r2SCAN+rVV10 predicts that IrOsAc2I [P-6m2] has a conventional cell volume (Z = 1) of 154.6 Å³.

SevenNet-0 (machine-learned potential) predicts that AuNiPd2 [R-3m] has a conventional cell volume (hexagonal axes) of 183.8 Å³, a number of formula units Z of 3 and a volume per atom of 15.31 Å³.

GGA-PBEsol gives Mo5Ti [P-3m1] a conventional cell volume (6 atoms) of 91.53 Å³ and a volume per atom of 15.26 Å³.

r²SCAN predicts that LaTaO4 [Cmc21] has a conventional cell volume (Z = 4) of 329.1 Å³.

r²SCAN gives HgSc3O [Pm-3m] a conventional cell volume of 85.00 Å³, a number of formula units Z of 1 and a volume per atom of 17.00 Å³.

r²SCAN gives Hf9N10 [P-1] a conventional cell volume of 229.0 Å³ and a number of formula units Z of 1.

GGA-PBEsol predicts that SnIn2BaO6 [P4/mmm] has a conventional cell volume (10 atoms) of 142.3 Å³.

r²SCAN gives Hf2ZrN [Cmmm] a conventional cell volume of 141.2 Å³ and a number of formula units Z of 2.

r2SCAN+D3(BJ) predicts that LuInTe3 [Cmc21] has a conventional cell volume of 700.1 Å³ and a number of atoms in the cell of 20.

r2SCAN+D3(BJ)-ATM predicts that AuSbS2 [Pnma] has a conventional cell volume of 373.4 Å³ and a number of formula units Z of 4.

MS-B86bl gives MgScZr2C [P4/mmm] a conventional cell volume of 97.98 Å³, a number of formula units Z of 1 and a volume per atom of 19.60 Å³.

r²SCAN predicts that TiCu2O4 [P-1] has a conventional cell volume (56 atoms) of 603.1 Å³ and a volume per atom of 10.77 Å³.